GGA-PBEsol gives In3Ga3N3PAs2 [P1, triclinic] a volume of the conventional unit cell (12 atoms) of 220.9 Å³ and a volume per atom of 18.41 Å³.
GGA-PBEsol predicts that Co2PtNi [C2/m] has a volume of the conventional unit cell of 93.89 Å³, a number of atoms in the cell of 8 and a volume per atom of 11.74 Å³.
PET-OMAD-S+D3(BJ) (machine-learned potential) predicts that CaZn2P2 [P-3m1] has a volume of the conventional unit cell (5 atoms) of 88.58 Å³ and a volume per atom of 17.72 Å³.
GGA-PBEsol predicts that Sc2InAl2N5 [C2/m] has a volume of the conventional unit cell (20 atoms) of 207.6 Å³.
r2SCAN meta-GGA gives CuHfN2 [I41/amd] a volume of the conventional unit cell (16 atoms) of 182.7 Å³ and a volume per atom of 11.42 Å³.
r2SCAN meta-GGA gives Ho5In3 [I4/mcm, tetragonal] a volume of the conventional unit cell of 879.0 Å³ and a number of formula units Z of 4.
r2SCAN meta-GGA predicts that TiS [P63/mmc] has a volume of the conventional unit cell (Z = 2) of 59.28 Å³.
GGA-PBEsol predicts that Pb4CdSe5 [Immm, orthorhombic] has a volume of the conventional unit cell (20 atoms) of 544.4 Å³ and a volume per atom of 27.22 Å³.